Simulation summary

1. Ag1 Ba1 Si1 [P63/mmc]: AM05 formation energy per atom -0.29 eV atom⁻¹